Computed values

formula	space group	functional	unit cell volume [Å³]	number of formula units Z
wurtzite ZnO	P6_3mc	r2SCAN+rVV10	46.80	2